crystal & symmetry & method & result \\
\hline
sodium copper chromium fluoride NaCuCr$_2$F$_8$ & Immm & PET-OMat-S (machine-learned potential) & unit-cell volume 318.1 Å³; number of atoms in the cell 24; volume per atom 13.25 Å³ \\
Ti$_2$Se$_3$Te & P3m1 & PBE+D3(BJ) & unit cell volume 133.2 Å³; number of formula units Z 1 \\
CaFAt & P4/nmm & r2SCAN+D3(BJ) & unit cell volume (Z = 2) 152.6 Å³ \\
cobalt platinum selenide CoPtSe$_4$ & P1 & r2SCAN+rVV10 & cell volume 457.6 Å³; number of formula units Z 4; volume per atom 19.07 Å³ \\
scandium manganese germanide ScMnGe$_2$ & Pbam & DFT-r2SCAN & conventional cell volume 801.1 Å³; number of formula units Z 12 \\
alpha-sodium antimony disulfide & - & DFT-r2SCAN & unit-cell volume 389.9 Å³; number of formula units Z 4; volume per atom 24.37 Å³ \\
Ca$_2$IrCu intermetallic & Amm2 & DFT-r2SCAN & conventional cell volume (Z = 2) 182.3 Å³ \\
strontium magnesium silicide SrMgSi & Pnma & DFT (LDA) & unit cell volume 286.8 Å³; number of formula units Z 4 \\
LaNiCu$_2$ intermetallic & R3m & DFT-PBEsol & volume of the unit cell (hexagonal axes) 209.1 Å³; number of formula units Z 3 \\
Fe$_3$Cu intermetallic & Pm$\bar{3}$m & DFT-PBEsol & conventional cell volume (4 atoms) 43.47 Å³ \\
potassium osmium oxide KOsO$_3$ & Pm$\bar{3}$m & rev-vdW-DF2 & volume of the conventional unit cell 59.82 Å³; number of formula units Z 1; volume per atom 11.96 Å³ \\
Sr2HfTiO6 & P21/c & DFT-r2SCAN & unit cell volume 255.8 Å³; number of formula units Z 2 \\
MnHfO3 & Cmcm & r2SCAN+U & unit cell volume (Z = 4) 216.2 Å³ \\
Y$_6$Sb$_2$As$_3$Te & C2/m & r2SCAN+rVV10 & conventional cell volume (24 atoms) 643.2 Å³ \\
GeAs$_2$S$_6$ & R3 & r2SCAN+rVV10 & cell volume (hexagonal axes) 613.4 Å³; number of formula units Z 3 \\
rubidium hydrogen sulfide & R3m & r2SCAN+D3(BJ) & unit cell volume (hexagonal axes) 230.9 Å³; number of formula units Z 3 \\